Computed values

orthorhombic Rb$_4$LiPu$_3$O$_{12}$ (space group No. 42) was studied in DFT (r2SCAN), where its magnetic moment equals 0.0 μB/atom.